r2SCAN with HSE06 band edges predicts that a Mg substitutional on Y (MgY) in monoclinic Y2O3 (C2/m) (site 4i at 0.47 0 0.19, in the growth that favours it most) has an E_form at the VBM (q = +1) of 1.78 eV, an E_form at the VBM (q = 0) of 1.83 eV and an E_form at the VBM (q = -1) of 2.85 eV.
r2SCAN with HSE06 band edges gives Mg on Sr's site in Sr2MgWO6 (I4/m) (in the growth that favours it most) (remark: further charges may be stable) an E_form at the VBM (q = +2) of 0.03 eV, an E_form at the VBM (q = 0) of 1.68 eV and an E_form at the VBM (q = -1) of 6.30 eV.
r2SCAN with HSE06 band edges gives an As substitutional on S (AsS) in Sr2P2S6 (P21/c) (site 4e at 0.28 0.69 0.96, in the growth that favours it most) an E_form at the VBM (q = +2) of -0.24 eV, an E_form at the VBM (q = +1) of 0.20 eV, an E_form at the VBM (q = 0) of 1.59 eV and an E_form at the VBM (q = -1) of 3.51 eV.
r2SCAN with HSE06 band edges gives a N-on-Ga antisite defect (NGa) in InGaN2 (Pmc21) (in equilibrium with the phases into which the crystal would decompose) an E_form at the VBM (q = +1) of 5.10 eV and an E_form at the VBM (q = 0) of 6.28 eV.
r2SCAN with HSE06 band edges gives the O vacancy (VO) in Li6Nb2O7 (P-1) (site 2i at 0.0 0.48 0.23, in the growth that favours it most) (remark: further charges may be stable; By its imaginary polar vibration the perfect crystal would distort at 0 K, and these numbers are for the undistorted form) an E_form at the VBM (q = +2) of 0.13 eV, an E_form at the VBM (q = 0) of 1.40 eV, an E_form at the VBM (q = -1) of 2.42 eV and an E_form at the VBM (q = -2) of 4.43 eV.
r2SCAN with HSE06 band edges predicts that an O substitutional on P (OP) in InAl2P3 (Cc) (site 4a at 0.14 0.09 0.39, in the growth that favours it most) (remark: further charges may be stable) has an E_form at the VBM (q = +1) of 1.23 eV, an E_form at the VBM (q = 0) of 2.63 eV, an E_form at the VBM (q = -1) of 3.87 eV and an E_form at the VBM (q = -2) of 6.68 eV.
r2SCAN with HSE06 band edges gives Sb on Sn's site in ZnIn2SnP4 (I-42m) (in the growth that favours it most) an E_form at the VBM (q = +1) of 0.23 eV, an E_form at the VBM (q = 0) of 1.39 eV and an E_form at the VBM (q = -1) of 2.93 eV.
r2SCAN with HSE06 band edges gives an Al substitutional on Ti (AlTi) in tetragonal SrTiO3 (in the growth that favours it most) (remark: By its imaginary polar vibration the perfect crystal would distort at 0 K, and these numbers are for the undistorted form) an E_form at the VBM (q = +1) of 0.57 eV and an E_form at the VBM (q = -1) of 1.45 eV.